Calculated properties

Calculations on cubic CaS(100) with a tetragonal AlInAs₂(100) [zincblende (110)] overlayer with r2SCAN+rVV10 yield a work of separation of 0.589 J/m², a shortest distance across of 2.38 Å and an interface dipole of 1.44 eV.
Calculations on rhombohedral TlBiTe₂(10-14) with a TiSi₂(111) [Fddd] overlayer with r2SCAN+rVV10 (remark: this method failed a lab check: work of separation) yield a work of separation of 0.68 J/m².
With r2SCAN+rVV10, we obtain for tetragonal SnO₂(110) with a layered antiperovskite Na₄OI₂(001) overlayer a work of separation of 0.511 J/m², a shortest distance across of 2.33 Å and an interface dipole of -1.62 eV.
With r2SCAN+rVV10, we obtain for cubic NaBr(100) with an orthorhombic LaAsTe(101) overlayer a work of separation of 0.368 J/m², a shortest distance across of 3.10 Å and an interface dipole of 0.455 eV.
With r2SCAN+rVV10, we obtain for tetragonal Sr₂ZnN₂(001) with a cubic ZnS(100) overlayer a work of separation of 1.44 J/m², a shortest distance across of 1.91 Å and an interface dipole of 2.49 eV.
With r2SCAN+rVV10, we obtain for cubic InSb(110) with a γ′-Cu₃Al(100) overlayer (remark: this method failed a lab check: work of separation) a work of separation of 1.28 J/m².
With r2SCAN+rVV10, we obtain for rhombohedral KNdTe₂(0001) with a cubic Si(100) overlayer, fit 3 a work of separation of 0.491 J/m², a shortest distance across of 2.78 Å and an interface dipole of 3.60 eV.
Calculations on tetragonal HfO₂(001) with an orthorhombic CaSO₄(010) overlayer, fit 3 with r2SCAN+rVV10 yield a work of separation of 0.734 J/m², a shortest distance across of 2.44 Å and an interface dipole of -0.494 eV.
With r2SCAN+rVV10, we obtain for L12 VRh₃(110) with a monoclinic MoO₂(10-1) overlayer a work of separation of 2.36 J/m², a shortest distance across of 1.77 Å and a contact potential of 1.98 eV.
Calculations on β-W(111) with a 1T'-MoTe₂(001) overlayer with r2SCAN+rVV10 yield a work of separation of 2.41 J/m², a shortest distance across of 2.69 Å and a contact potential of 0.48 eV.
Calculations on Sb(0001) on NiSi(111) (MnP structure) with r2SCAN+rVV10 yield a work of separation of 1.07 J/m², a work of adhesion (at most twice the metal's surface energy) of 0.60 J/m², a contact angle of 0 degrees and a spacing of 1.58 Å.
Calculations on P21/m TiS3(001) on P-3m1 ThCu2P2(0001) with r2SCAN+rVV10 yield a work of separation of 0.66 J/m², a shortest distance across of 2.41 Å and an interface dipole of 0.33 eV.
Calculations on triclinic In₄Sn₃O₁₂(001) with a tetragonal HfO₂(100) overlayer with r2SCAN+rVV10 yield a work of separation of 1.98 J/m², a shortest distance across of 2.03 Å and an interface dipole of -0.59 eV.
With r2SCAN+rVV10, we obtain for tetragonal Pb₂ZrTiO₆(110) [perovskite (100)] with a SnSe(010) [Cmcm] overlayer a work of separation of 0.918 J/m², a shortest distance across of 2.85 Å and an interface dipole of 0.343 eV.
With r2SCAN+rVV10, we obtain for hexagonal InN(10-10) with an orthorhombic Ir₃Si₄(100) overlayer (remark: this method failed a lab check: work of separation) a work of separation of 3.56 J/m².
Calculations on monoclinic AlGa₃N₄(010) [wurtzite (11-20)] with a TiO₂(112) [I4₁/amd] overlayer with r2SCAN+rVV10 yield a work of separation of 2.30 J/m², a shortest distance across of 1.75 Å and an interface dipole of 1.02 eV.
Calculations on orthorhombic InS(101) with a hexagonal InN(10-10) overlayer with r2SCAN+rVV10 yield a work of separation of 1.38 J/m², a shortest distance across of 2.18 Å and an interface dipole of -0.995 eV.
Calculations on P-1 Ca2V2O7(101) on P2/c LuTaO4(010) with r2SCAN+rVV10 yield a work of separation of 0.75 J/m², a shortest distance across of 2.25 Å and an interface dipole of -1.45 eV.
Calculations on rocksaline MgMoN₂(10-10) with a hexagonal NaO(0001) overlayer with r2SCAN+rVV10 yield a work of separation of 2.08 J/m², a shortest distance across of 2.02 Å and an interface dipole of 0.14 eV.
Calculations on rhombohedral NaRhO₂(10-14) with a cubic TiN(100) overlayer with r2SCAN+rVV10 (remark: this method failed a lab check: work of separation) yield a work of separation of 2.92 J/m².
Calculations on cubic TiN(100) with a cubic VH₂(111) overlayer with r2SCAN+rVV10 yield a work of separation of 1.22 J/m², a shortest distance across of 1.87 Å and a contact potential of 1.69 eV.
Calculations on α-CdP₂(100) with a hexagonal AlN(11-20) overlayer with r2SCAN+rVV10 yield a work of separation of 0.96 J/m², a shortest distance across of 2.35 Å and an interface dipole of 0.22 eV.
With r2SCAN+rVV10, we obtain for Fm-3m CaO(100) on P63/mmc LiNbO2(0001) a work of separation of 1.38 J/m², a shortest distance across of 1.76 Å and an interface dipole of 0.832 eV.
With r2SCAN+rVV10, we obtain for trigonal CaMg₂As₂(0001) with a cubic BaS(100) overlayer a work of separation of 0.572 J/m², a shortest distance across of 2.65 Å and an interface dipole of -0.922 eV.